Computed values

formula & theory & remark & result \\
\hline
InAs/Al0.8125Ga0.1875As0.1875Sb0.8125 on InAs(110) & HSE06 + spin-orbit coupling & - & conduction band offset of Al0.8125Ga0.1875As0.1875Sb0.8125 with respect to InAs 1.334 eV; valence band offset of InAs with respect to Al0.8125Ga0.1875As0.1875Sb0.8125 -0.204 eV; calculated band gap E_g of InAs 0.300 eV; calculated band gap E_g of Al0.8125Ga0.1875As0.1875Sb0.8125 1.430 eV \\
GaAs–Ge1−xSnx (x = 0.0625) heterointerface, pseudomorphic on GaAs(110) & HSE06 + spin-orbit coupling & this method failed a lab check: barrier for electrons & conduction band offset of Ge0.9375Sn0.0625 with respect to GaAs -0.096 eV \\
SrZr0.25Sn0.75O3/LaGa0.25Sc0.75O3 on LaGa0.25Sc0.75O3(001) & a dielectric-dependent hybrid + spin-orbit coupling & this method failed a lab check: barrier for electrons & conduction band offset of LaGa0.25Sc0.75O3 with respect to SrZr0.25Sn0.75O3 1.495 eV \\
InxAl1−xN (x = 0.0625)–GaN heterointerface, pseudomorphic on AlN(0001) & HSE06 + spin-orbit coupling & - & conduction band offset of GaN with respect to In0.0625Al0.9375N -0.968 eV; calculated band gap E_g of In0.0625Al0.9375N 4.974 eV; calculated band gap E_g of GaN 3.325 eV \\
In0.3125Al0.6875As0.6875P0.3125/GaAs on GaAs(001) & HSE06 + spin-orbit coupling & - & conduction band offset of GaAs with respect to In0.3125Al0.6875As0.6875P0.3125 -0.184 eV; valence band offset of In0.3125Al0.6875As0.6875P0.3125 with respect to GaAs -0.411 eV; calculated band gap E_g of In0.3125Al0.6875As0.6875P0.3125 1.90 eV; calculated band gap E_g of GaAs 1.30 eV \\
Al0.125Ga0.875As0.75P0.25/In0.0625Ga0.9375As on In0.625Al0.375P(110) & HSE06 + spin-orbit coupling & - & conduction band offset of In0.0625Ga0.9375As with respect to Al0.125Ga0.875As0.75P0.25 -0.183 eV; valence band offset of Al0.125Ga0.875As0.75P0.25 with respect to In0.0625Ga0.9375As -0.126 eV; calculated band gap E_g of Al0.125Ga0.875As0.75P0.25 1.337 eV; calculated band gap E_g of In0.0625Ga0.9375As 1.028 eV \\
CaZrxTi1−xO3 (x = 0.75)–LaGaO3 heterointerface, pseudomorphic on GdScO3(001) & a dielectric-dependent hybrid + spin-orbit coupling & this method failed a lab check: barrier for electrons & conduction band offset of LaGaO3 with respect to CaZr0.75Ti0.25O3 0.801 eV \\
AlxGa1−xAs (x = 0.125)–AlAs1−xPx (x = 0.3125) heterointerface, pseudomorphic on GaAs(110) & HSE06 + spin-orbit coupling & - & conduction band offset of AlAs0.6875P0.3125 with respect to Al0.125Ga0.875As -0.0756 eV; valence band offset of Al0.125Ga0.875As with respect to AlAs0.6875P0.3125 0.618 eV; calculated band gap E_g of Al0.125Ga0.875As 1.44 eV; calculated band gap E_g of AlAs0.6875P0.3125 1.98 eV \\